Simulation summary

| Crystal | Symmetry | Method | Result |
|---|---|---|---|
| Ga<sub>3</sub>Ni<sub>2</sub>Mg<sub>2</sub> | C2/m, monoclinic | r²SCAN | hull distance 0.0 meV per atom; cohesion energy 3.39 eV/atom; density of states at the Fermi level 0.28 per eV per atom; bare Sommerfeld coefficient 4.69 mJ/(mol K²); ρ 5.85 g/cm³ |
| ordered MgIn<sub>0.8</sub>Al<sub>0.2</sub> | P4/mmm, tetragonal | r²SCAN | hull distance 60 meV per atom; cohesion energy 2.23 eV/atom; density of states at the Fermi level 0.38 per eV per atom; bare Sommerfeld coefficient 1.80 mJ/(mol K²); ρ 4.58 g/cm³ |
| InZr<sub>4</sub>N | P2/m, monoclinic | r²SCAN | hull distance 89 meV per atom; cohesion energy 5.79 eV/atom; density of states at the Fermi level 0.56 per eV per atom; bare Sommerfeld coefficient 7.98 mJ/(mol K²); ρ 6.98 g/cm³ |
| AlOsRuTa | F-43m, cubic | r²SCAN | hull distance 0.0 meV per atom; cohesion energy 7.24 eV/atom; density of states at the Fermi level 0.018 per eV per atom; bare Sommerfeld coefficient 0.16 mJ/(mol K²); ρ 14.13 g/cm³; E<sub>form</sub> (SOC) -0.746 eV/atom |